When SrMg16Al12 (I-43m) is calculated with r²SCAN, the unit cell volume is 1173 Å³, the number of formula units Z is 2 and the volume per atom is 20.22 Å³. When SrCaRu2O6 (Imm2) is calculated with DFT-LDA, the unit cell volume (20 atoms) is 224.9 Å³.